HSE06 run on Ta5W4Pd intermetallic (P4/mmm), (110) surface, thickness t = 9.1 Å finished: electronic density of states near the Fermi level (within about 0.2 eV) = 0.551 states/eV per atom
PBEsol run on AgCu2Al4 intermetallic (Cmmm) finished: electronic density of states near the Fermi level (within about 0.2 eV) = 0.305 states/eV per atom